{"formula": "tetragonal AgCuIn₂S₄", "sg": "No. 121", "case": "In_Cu defect, optimal growth conditions for forming the defect", "xc": "r²SCAN with HSE06 band edges", "remark": "further charges may be stable", "defect formation energy at mid-gap [eV]": 0.46}
{"formula": "Ba2Cu3Ga", "sg": "Pmm2", "xc": "PBEsol", "Debye temperature from elastic constants [K]": 183.2}
{"formula": "HoP5", "sg": "P21/m", "case": "electrons", "xc": "HSE06", "Seebeck coefficient α for a doping density of 1e+18/cm³ at 900 K [μV/K]": -322, "Seebeck coefficient α for a doping density of 1e+19/cm³ at 900 K [μV/K]": -356, "Seebeck coefficient α for a doping density of 1e+20/cm³ at 900 K [μV/K]": -178}
{"formula": "orthorhombic HgMg₃O₄", "sg": "No. 65", "xc": "PBEsol", "formation energy [eV/atom]": -2.03}
{"formula": "tetragonal AsBaMn₂P", "sg": "No. 107", "case": "at 600 kelvin", "xc": "r2SCAN", "wavenumber below which vibrational modes carry 50% of the heat current [cm-1]": 57, "wavenumber below which vibrational modes carry 90% of the heat current [cm-1]": 151}
{"formula": "monoclinic Ac₂BiRb₃S₆", "sg": "No. 12", "case": "Rb_Ac defect", "xc": "r²SCAN+rVV10 with HSE06 band edges", "remark": "further charges may be stable", "zero-phonon energy for electron capture at a centre of charge -1 [eV]": 2.93, "Franck–Condon relaxation energy on electron trapping by the -1 charge state [eV]": 0.71, "⟨ħω⟩ (e⁻ capture, initial q = -1) [meV]": 19, "Huang–Rhys factor (lower bound) for electron capture in the -1 charge state": 38.0, "classical electron capture barrier ΔE_b (initial charge -1) [eV]": 1.75, "E_em (radiative e⁻ capture, initial charge -1) [eV]": 2.22}
{"formula": "L1₂-ordered AgPt₃", "xc": "G0W0@r²SCAN", "excited-electron lifetime at 2 eV from one-shot GW [fs]": 5.6, "G₀W₀ IMFP for 2 eV electrons [nm]": 5.2, "G₀W₀ IMFP for 5 eV electrons [nm]": 2.9, "G0W0 hole lifetime at 2 eV [fs]": 2.4, "G0W0 hole inelastic mean free path at 2 eV [nm]": 1.1}
{"formula": "a-Ge₀.₃₇Si₀.₂₄S₀.₃₉", "xc": "r²SCAN+rVV10", "remark": "a learned potential made the glass", "mass density [g/cm³]": 3.215, "Young's modulus of elasticity [GPa]": 43.231, "⟨CN⟩": 3.167, "average distance between bonded atoms [angstrom]": 2.322, "formation energy per atom [eV/atom]": -0.197}
{"formula": "Zn2Mn2Nb2O9", "sg": "P-3c1", "xc": "r²SCAN+U", "average electron effective mass [m_0]": 0.68}
{"formula": "rhombohedral Ge₂SiSn₂", "sg": "No. 160", "xc": "r2SCAN", "remark": "without LO-TO splitting", "maximum zone-center phonon frequency (no LO-TO splitting) [cm-1]": 366}
{"formula": "Ca4HfN4", "sg": "P-1", "xc": "r2SCAN", "ion-clamped dielectric constant": 5.39, "ionic permittivity": 8.32, "refr. index": 2.32, "refractive index anisotropy (Δn)": 0.043, "normal-incidence reflectivity from ε_∞": 0.158, "electronic polarisability [Å³ per formula unit]": 21.4}
{"formula": "cubic Al₅S₁₂Y₃", "sg": "No. 230", "case": "at 600 kelvin", "xc": "r2SCAN", "frequency at which the normalised accumulated lattice thermal conductivity for 100 nm crystallites reaches 50% [cm-1]": 48, "frequency at which the normalised accumulated lattice thermal conductivity for 100 nm crystallites reaches 90% [cm-1]": 213}
{"formula": "D03-type AlV₃", "xc": "HSE06", "computed E_g [eV]": 0.89, "lab value": "AlV3 (phase not stated): band gap 0 eV (a metal, no gap)"}
{"formula": "monoclinic BaCl₅Gd", "sg": "No. 15", "xc": "PBEsol, at the ground state's structure", "estimated depth of the Ce³⁺ 5d level below the conduction band edge [eV]": 1.03}
{"formula": "InPt₃Rh", "case": "slab model of the (001) surface, thickness ≈ 8 Å, indexed as {110} in the underlying tetragonal cell, Al substituted for the outermost In", "xc": "optPBE-vdW", "workfunction [eV]": 5.38}
{"formula": "tetragonal CdYZnZr", "sg": "No. 139", "xc": "HSE06", "formation energy [eV/atom]": -0.24}
{"formula": "a-Zr₀.₇La₀.₃O₁.₈₅", "xc": "r²SCAN+rVV10", "remark": "a learned potential made the glass", "mass density [g/cm³]": 5.74}
{"formula": "PdGeS", "sg": "Pca21", "xc": "r²SCAN shifted to the HSE06 gap", "refractive index n along [100] at λ = 589 nm": 4.65, "RI at 589 nm (along b)": 5.40, "RI at 589 nm (along c)": 4.63}
{"formula": "(150)-oriented orthorhombic Be₄Ru surface", "sg": "No. 63", "xc": "r2SCAN", "surface energy [J/m²]": 2.20}
{"formula": "stannite Cu₂MgSe₄Sn", "xc": "HSE06", "formation energy [eV/atom]": -0.66}
{"formula": "monoclinic CaMnO₇P₂", "sg": "No. 14", "xc": "r²SCAN+U", "zz component of the Ca electric-field-gradient tensor in its principal axis system [×10²¹ V/m²]": 4.06, "calcium electric field gradient (EFG) asymmetry parameter": 0.14, "Ca quadrupolar coupling constant C_Q (absolute value) [MHz]": 4.00, "position of the highest-frequency peak in the calcium NQR spectrum [MHz]": 0.856, "zz component of the Mn electric-field-gradient tensor in its principal axis system [×10²¹ V/m²]": -2.25, "manganese electric field gradient (EFG) asymmetry parameter": 0.80}
{"formula": "monoclinic BaF₂FeO₄P", "sg": "No. 14", "xc": "r²SCAN+U", "m_h* along [101̄] [m_0]": 4.2, "hole effective mass along b [m_0]": 7.9, "m* of holes at 24° from the normal to (100) [m_0]": 9.0}
{"formula": "film of HfSe₂(0001) [P3̄m1] on CuInS₂(101) [I4̄2d]", "xc": "r²SCAN+rVV10", "work of separation [J/m²]": 0.207, "shortest interatomic distance across the interface [angstrom]": 2.54, "interface dipole (ID) [eV]": -0.180}
{"formula": "triclinic F₄FeMg", "sg": "No. 2", "xc": "r²SCAN+U", "stiffness matrix element C45 [GPa]": -14.9, "stiffness matrix element C46 [GPa]": 1.5, "stiffness matrix element C56 [GPa]": 0.9}
{"formula": "orthorhombic CrCuInS₄", "sg": "No. 74", "xc": "r2SCAN", "average Bader volume per Cu atom [Å3]": 14.1, "average Bader volume per In atom [Å3]": 14.4, "average Bader volume per Cr atom [Å3]": 9.7, "average Bader volume per S atom [Å3]": 23.7}
{"formula": "γ-InSe", "sg": "No. 160", "case": "two-dimensional (2D) nanosheet, 3-layer", "xc": "r²SCAN+D3(BJ)", "hole eff. mass (directional harmonic avg.) [m_0]": 3.516}
{"formula": "monoclinic F₈PuSn₂", "sg": "No. 12", "xc": "r²SCAN+rVV10", "ΔE_hull [meV atom⁻¹]": 81, "energy of cohesion [eV/atom]": 4.71, "ρ [g/cm³]": 5.95, "SOC-corrected formation energy [eV/atom]": -3.101}
{"formula": "monoclinic BaCuSr", "sg": "No. 6", "xc": "r²SCAN+rVV10", "D(E_F) [per eV per atom]": 0.59}
{"formula": "beta-NaO₅PTi", "xc": "r2SCAN", "energy spacing of the two uppermost valence bands [eV]": 0.00}
{"formula": "(101̄0)-oriented hexagonal CPtV₂ surface", "sg": "No. 194", "xc": "r2SCAN", "surface energy [J/m²]": 2.32}
{"formula": "CsMnZr6I14", "sg": "Cmce", "xc": "r²SCAN+rVV10", "electron effective mass along [100] [m_0]": 3.6, "electron effective mass m_e* along the b direction [m_0]": 3.9, "electron mass parallel to the c-axis [m_0]": 5.0}
{"formula": "monoclinic NbRuSe₄", "sg": "No. 12", "xc": "r²SCAN+rVV10", "net magnetization [Bohr magnetons per atom]": 0.00}